{"compound": "SrPdAu2Ge", "space_group": "Imm2", "method": "r²SCAN", "resistivity times mean free path along worst axis [×10⁻¹⁶ Ω m²]": 16.4}
{"compound": "trigonal Zr₅HfC₃N₃", "space_group": "P3m1", "system": "using the HfNb₅C₃N₃ cell parameters", "method": "HSE06", "calculated band gap [eV]": 0.0}